Within DFT (r2SCAN), orthorhombic Hf4MnRu3 (Pmmm) is found to have a resistivity times mean free path along worst axis of 21.3 ×10⁻¹⁶ Ω m² and a spin polarisation of current of 3 %.

Within DFT (r2SCAN), Co2Ni7 (P-31m) is found to have a resistivity times mean free path along worst axis of 9.81 ×10⁻¹⁶ Ω m² and a spin polarisation of current of 70 %.

monoclinic La2Mn2Si2N (C2/m) was studied in DFT (r2SCAN), where its resistivity times mean free path along worst axis equals 103 ×10⁻¹⁶ Ω m².

monoclinic BaNi2Sb2 (P21/m) was studied in DFT (r2SCAN), where its resistivity times mean free path along worst axis equals 45.5 ×10⁻¹⁶ Ω m².

Within DFT (r2SCAN), C14 Laves phase ErTc2 is found to have a resistivity times mean free path along worst axis of 11.3 ×10⁻¹⁶ Ω m².

tetragonal LaCuSb2 (P4/nmm) was studied in r2SCAN+rVV10, where its resistivity times mean free path along worst axis equals 84.4 ×10⁻¹⁶ Ω m².

monoclinic LaGaSn (Cc) was studied in DFT (r2SCAN), where its resistivity times mean free path along worst axis equals 249 ×10⁻¹⁶ Ω m².

Within DFT (r2SCAN), ScRuIn5 (P4/mmm) is found to have a resistivity times mean free path along worst axis of 20.4 ×10⁻¹⁶ Ω m².

orthorhombic Rh2PtSn2 (Cmc21) was studied in DFT (r2SCAN), where its resistivity times mean free path along worst axis equals 30.4 ×10⁻¹⁶ Ω m².

TiTaFe2 (P4/mmm) was studied in DFT (r2SCAN), where its resistivity times mean free path along worst axis equals 10.3 ×10⁻¹⁶ Ω m² and its spin polarisation of current equals 57 %.

Within DFT (r2SCAN), tetragonal MgHf2Mo (P4/mmm) is found to have a resistivity times mean free path along worst axis of 20.0 ×10⁻¹⁶ Ω m².

Within DFT (r2SCAN), hexagonal LaCuPb (P63/mmc) is found to have a resistivity times mean free path along worst axis of 123 ×10⁻¹⁶ Ω m².